First-principles data

Formula & Space group & System & Theory & Remark & Result \\
\hline
Sc$_3$Rh (010) surface & Pnma, No. 62 & 12.6 Å film & optPBE-vdW & doubtful: it includes the strain energy of another functional's geometry & surface energy γ 1.34 J m⁻² \\
ErAc$_2$ScO$_6$ & P2$_1$/c, No. 14 & - & hybrid DFT (HSE06) & 4f levels left out & theoretical VBM–CBM gap 6.12 eV \\